Computed values

* Ba3Zn2As4 (C2/m), neutral Ba-site vacancy, site 2a at 0 0 0, Ba-rich: r2SCAN+rVV10 unrelaxed E_form 4.12 eV, total magnetic moment change ΔM 0.0 μ_B
* lammerite (Cu3(AsO4)2) (P21/c), neutral As vacancy, As-rich: r2SCAN unrelaxed E_form 11.17 eV, total magnetic moment change ΔM 1 μ_B
* dimolybdenum nitride (Pmmn), neutral N-site vacancy, N-rich: r2SCAN unrelaxed E_form 2.09 eV, total magnetic moment change ΔM 0.0 μ_B
* Ba2Ag2NiO2Se2 (I4/mmm), neutral Se-site vacancy, Se-rich: r2SCAN unrelaxed E_form 2.74 eV, total magnetic moment change ΔM 0.0 μ_B
* Ca6SnO8 (Fm-3m), neutral Ca-site vacancy, Ca-rich: r2SCAN unrelaxed E_form 10.38 eV, total magnetic moment change ΔM 2 μ_B
* W2FeB2 (P4/mbm), neutral W-site vacancy, W-rich: r2SCAN unrelaxed E_form 2.69 eV, total magnetic moment change ΔM 0.0 μ_B
* Y2B5 (P2_1/c), neutral Y-site vacancy, site 4e at 0.23 0.19 0.13, Y-rich: r2SCAN unrelaxed E_form 4.74 eV
* chalcopyrite silver aluminum diselenide, neutral Se-site vacancy, Se-rich: r2SCAN unrelaxed E_form 4.35 eV, total magnetic moment change ΔM 0.0 μ_B
* SiAsTe3 (R-3), neutral As-site vacancy, As-rich: r2SCAN+rVV10 unrelaxed E_form 1.39 eV
* fcc elemental iron (Fm-3m), neutral monovacancy, Fe-rich: r2SCAN unrelaxed E_form 1.87 eV
* Cu6InO8 (Fm-3m), neutral O vacancy, O-rich: r2SCAN unrelaxed E_form 3.01 eV, total magnetic moment change ΔM -1.3 μ_B
* In6Se7 (P2_1/m), neutral In-site vacancy, site 2e at 0.47 0.25 0.77, In-rich: r2SCAN+rVV10 unrelaxed E_form 0.88 eV, total magnetic moment change ΔM 0.0 μ_B
* two-layer pseudowollastonite (monocalcium silicate), neutral O-site vacancy, site 8f at 0.11 0.31 0.75, O-rich: r2SCAN unrelaxed E_form 6.56 eV, total magnetic moment change ΔM 0.0 μ_B
* Na4Si23 (Pm-3n), neutral Na-site vacancy, site 2a at 0 0 0, Na-rich: r2SCAN unrelaxed E_form 0.50 eV
* Mn2Pd7Au3 (Fmmm), neutral Mn-site vacancy, Mn-rich: r2SCAN unrelaxed E_form 2.52 eV, total magnetic moment change ΔM 5.1 μ_B
* TiAuAl (P6_3/mmc), neutral Ti-site vacancy, Ti-rich: r2SCAN unrelaxed E_form 1.74 eV, total magnetic moment change ΔM 1.3 μ_B
* lithium metatantalate (P-1), neutral O-site vacancy, site 2i at 0.46 0.76 0.11, O-rich: r2SCAN unrelaxed E_form 6.38 eV, total magnetic moment change ΔM 0.0 μ_B
* Y2Rh4GaSi3 (P-4m2), neutral Ga-site vacancy, Ga-rich: r2SCAN unrelaxed E_form 1.69 eV, total magnetic moment change ΔM 0.0 μ_B
* CaCu5-type SrCu5, neutral Sr-site vacancy, Sr-rich: r2SCAN unrelaxed E_form 2.64 eV, total magnetic moment change ΔM 0.0 μ_B
* WO3 (Pm-3m), neutral O vacancy, O-rich: r2SCAN (remark: Another defect let the crystal relax to a form that is 32 meV per atom lower, so the crystal is unstable at 0 K, and these numbers are for the undistorted form) unrelaxed E_form 4.64 eV, total magnetic moment change ΔM 0.0 μ_B
* Ba2NiCuP2 (P-6m2), neutral Ni-site vacancy, Ni-rich: r2SCAN unrelaxed E_form 0.78 eV, total magnetic moment change ΔM 0.0 μ_B
* α-phosphorus(V) nitride (C2/c), neutral P-site vacancy, site 8f at 0.13 0.2 0.06, P-rich: r2SCAN unrelaxed E_form 12.82 eV, total magnetic moment change ΔM 1 μ_B
* luzonite Ga3AlAs4 (P-43m), neutral Ga-site vacancy, Ga-rich: r2SCAN unrelaxed E_form 4.18 eV, total magnetic moment change ΔM 1.1 μ_B
* pyrochlore indium digermanate, neutral O-site vacancy, site 48f at 0.42 0.12 0.12, O-rich: r2SCAN unrelaxed E_form 5.00 eV, total magnetic moment change ΔM 0.0 μ_B